Simulation summary

Q: What does DD-RSH-CAM give for Nb on Hf's site in Ba2Hf3O8 [C2/m] (site 4h at 0 0.26 0.5)?
A: The E(+/0) - E_VBM is 4.58 eV, the E_CBM - E(+/0) is 2.68 eV, the E(0/-) - E_VBM is 5.60 eV, the E_CBM - E(0/-) is 1.66 eV, the E(-/2-) - E_VBM is 6.50 eV and the E_CBM - E(-/2-) is 0.77 eV.

Q: What does HSE06 give for Cl on the O site in CdMgO₂ [No. 166]?
A: The E(+/0) - E_VBM is 2.92 eV and the E_CBM - E(+/0) is 0.02 eV.

Q: What does HSE06 give for Si on the Al site in AlGaN₂ [No. 156]?
A: The E(+/0) - E_VBM is 4.17 eV and the E_CBM - E(+/0) is 0.04 eV.

Q: What does r2SCAN give for a vacant Si site paired with Mg on the Si site in 4H-carborundum [No. 186] (remark: Mg_Si–v_Si(-2) can rearrange into a lower defect; Mg_Si–v_Si(-3) can rearrange into a lower defect; Mg_Si–v_Si can rearrange into a lower defect)?
A: The E(2-/3-) - E_VBM is 1.76 eV.

Task: estimate the HSE06 result for Ta on W's site in Li2W2O7 [P-1] (site 2i at 0.19 0.95 0.84).
Answer: E(2+/+) - E_VBM 0.74 eV, E_CBM - E(2+/+) 4.37 eV, E(+/-) - E_VBM 1.47 eV and E_CBM - E(+/-) 3.64 eV

Task: estimate the DD-RSH-CAM result for Mg at an interstitial site in anatase titania [No. 141] (remark: further charges may be stable).
Answer: E(2+/+) - E_VBM 3.97 eV

Task: estimate the r2SCAN with HSE06 band edges result for Br on Te's site in Sr2TeF2 [I4/mmm] (remark: further charges may be stable).
Answer: E(+/0) - E_VBM 2.97 eV and E_CBM - E(+/0) 0.15 eV

Task: estimate the DD-RSH-CAM result for interstitial O in B-type Sc2O3 [C2/m].
Answer: E(2+/+) - E_VBM 1.54 eV, E_CBM - E(2+/+) 4.89 eV, E(+/0) - E_VBM 1.62 eV, E_CBM - E(+/0) 4.81 eV, E(0/2-) - E_VBM 3.19 eV and E_CBM - E(0/2-) 3.24 eV

Task: estimate the r2SCAN+rVV10 with HSE06 band edges result for Fe on the Cd site in Cd₅S₄Se [No. 160] (site 3a at 0 0 0).
Answer: E(+/0) - E_VBM 0.91 eV and E_CBM - E(+/0) 0.81 eV

Task: estimate the r2SCAN with HSE06 band edges result for F on O's site in InAlO3 [P63/mmc] (site 4f at 1/3 2/3 0.09).
Answer: E(+/0) - E_VBM 4.01 eV and E_CBM - E(+/0) 0.04 eV

Task: estimate the DD-RSH-CAM result for B on the Zr site in ZrO₂ (zirconium oxide) [No. 29] (remark: further charges may be stable).
Answer: E(2+/+) - E_VBM 1.60 eV, E_CBM - E(2+/+) 4.84 eV, E(+/-) - E_VBM 1.91 eV and E_CBM - E(+/-) 4.53 eV

Q: What does r2SCAN with HSE06 band edges give for Ga on the Be site in wurtzite beryllium selenide?
A: The E(+/0) - E_VBM is 2.92 eV, the E_CBM - E(+/0) is 1.21 eV, the E(0/-) - E_VBM is 2.99 eV and the E_CBM - E(0/-) is 1.13 eV.